Computed values

r2SCAN predicts that Ni4 Pt7 (space group P-1, triclinic) has a single-crystal elastic constant C45 of 16.1 GPa, a single-crystal elastic constant C46 of 3.2 GPa and a single-crystal elastic constant C56 of 8.1 GPa. r²SCAN+rVV10 predicts that the TbAs (100)/BaCeO$_3$ (010) interface (remark: this method failed a lab check: work of separation) has an interfacial work of separation of 0.97 J/m2. r²SCAN+U gives Fe5 O6 (space group P2$_1$, monoclinic) a largest site-resolved magnetic moment of 3.92 μB, a magnetization of 0.42 T and an energy advantage of parallel spin alignment over the best alternative arrangement of -91 meV per magnetic atom. r²SCAN with HSE06 band edges gives an Ac self-interstitial in Ac1 F1 S1 (space group P4/nmm, tetragonal) (at the allowed chemical potentials that minimize its formation energy) (remark: further charges may be stable) a defect formation energy of the +3 charge state for E$_F$ at the valence band edge of -1.74 eV and a defect formation energy of the +2 charge state for E$_F$ at the valence band edge of 0.85 eV. r2SCAN predicts that Ca2 La1 Nb1 O6 (space group Pc, monoclinic) has a shear elastic modulus of 65.6 GPa, a tensile modulus of 170 GPa, a Poisson's ratio ν of 0.30, a theoretical density of 4.97 g/cc, a bulk modulus of 138 GPa and a universal anisotropy index (5G_V/G$_R$ + K$_V$/K$_R$ − 6) of 0.20. r²SCAN+rVV10 shifted to the HSE06 gap predicts that C$_{26}$H$_{30}$N$_8$O$_6$S$_2$ (space group P-1, triclinic) has a long-wavelength refractive index of 1.82, an electronic contribution to the dielectric constant of 3.32, a RI at 589 nm of 1.92, a zero-frequency electronic birefringence Δn(0) of 0.423, a birefringence (λ = 589 nm) of 0.586 and an energy at which direct absorption first reaches 1 per micrometre of 2.77 eV. PBEsol predicts that Mg1 Na2 Se4 Si1 (space group I-42m, tetragonal) has an effective mass of electrons of 0.24 m_0. r²SCAN+rVV10 gives P-3m1 SnSe2(0001) on Fm-3m Mg2Ge(111) an interfacial work of separation of 0.76 J/m2 and a shortest film–substrate distance of 2.66 Å. WC predicts that C1 In1 Ni2 Ru1 (space group P4/mmm, tetragonal) has an electronic density of states near the Fermi level (within about 0.2 eV) of 0.508 states/eV per atom. PBEsol gives D019 Ni$_3$In a theoretical density of 9.66 g/cc, a signed distance to the hull of all other phases (positive above) of 18 meV per atom and a Fermi-level density of states of 1.15 per eV per atom. r²SCAN+U predicts that Cr1 Li2 O4 V1 (space group C2/m, monoclinic) (temperature: 600 K) has an a-axis lattice thermal conductivity of 3.1 W m⁻¹ K⁻¹, a κ$_L$,b of 6.4 W m⁻¹ K⁻¹ and a lattice part of the thermal conductivity along c of 5.5 W m⁻¹ K⁻¹. r2SCAN gives Cr2 Na2 Se6 Sn1 (space group C2/m, monoclinic) a largest sphere-integrated spin magnetic moment of 2.91 μB. PET-OMAD-S (machine-learned potential) gives C6 Pb1 Si5 (space group Pmm2, orthorhombic) (remark: without LO-TO splitting) a highest-frequency Γ mode without LO–TO splitting of 870 1/cm. HSE06+D3 gives W2MoSe6 (space group P-6m2) (+1.5% biaxial strain in the (0001) plane) a calculated E$_g$ of 1.34 eV. HSE06 gives P on Si's site next to interstitial H in HfSiO4 (space group I41/amd) (remark: some electrons of P_Si–H_i(-4) may be the host's own; some electrons of P_Si(-3) may be the host's own) a complex binding energy (> 0 is attractive) for P$_\text{Si}^{-3}$ + H$_\text{i}^{-1}$ ⇌ (P$_\text{Si}$-H$_\text{i}$)$^{-4}$ of -0.15 eV. PBEsol predicts that Cl2 Cs2 K2 O1 (space group I4/mmm, tetragonal) has an enthalpy of formation of -1.63 eV/atom. PBEsol predicts that Mg1 Pd1 Pt1 Si1 (space group Pmmm, orthorhombic) has a minimum optical phonon frequency ω$_{min}$ at the Γ point (imaginary modes negative) of 62.78 1/cm. r2SCAN gives Ir1 O6 Pd1 Sb1 (space group P-31c, trigonal) a Fermi-level density of states of 0.24 per eV per atom. r2SCAN gives Ga6Ge5 (space group R-3c) a real permittivity ε′ at 633 nm of 11 and an ε″(633 nm) of 51. r²SCAN+rVV10 shifted to the HSE06 gap gives Br2 Cs1 Na1 (space group P4/nmm, tetragonal) an energy at which direct absorption first reaches 1 per micrometre of 5.45 eV, a calculated absorption edge offset above E$_g$ of 0.12 eV, an energy at which direct absorption first reaches 10 per micrometre of 6.36 eV, an α$_{dir}$(589 nm) of 0.00 per μm and a η$_{max}$ of an ideal 0.5 μm thick solar cell (direct transitions only) of 0.0 %. PBE0 predicts that a complex of a Sr dopant on a Zr site and an Y dopant on a Zr site in monoclinic ZrO$_2$ (remark: the host may rearrange around Sr_Zr–Y_Zr(0); the host may rearrange around Sr_Zr(0)) has a complex binding energy (> 0 is attractive) for Sr$_\text{Zr}^{0}$ + Y$_\text{Zr}^{0}$ ⇌ (Sr$_\text{Zr}$-Y$_\text{Zr}$)$^{0}$ of 0.84 eV. HSE06 gives F on O's site next to N on O's site in MgO (space group Fm-3m) a complex binding energy (> 0 is attractive) for E$_F$ at midgap of 0.54 eV, a complex binding energy (> 0 is attractive) for E$_F$ at the CBM of 0.54 eV and a complex binding energy (> 0 is attractive) for neutral pair from neutral constituents of 4.63 eV. PBEsol gives K2ZrCu2S4 (space group C2/m) (on the lattice of K2ThCu2S4) a calculated direct gap E$_g$,dir of 0.193 eV. r²SCAN+rVV10 and r²SCAN gives As1 Bi1 O1 Sr4 (space group I4mm, tetragonal) a conduction-band Fröhlich electron–phonon coupling constant of 1.07, a polaron binding energy for electrons of 26 meV, an electron polaron effective mass of 0.32 m_0, a Fröhlich electron-phonon coupling parameter for holes of 1.54 and a binding energy of the hole polaron of 37 meV.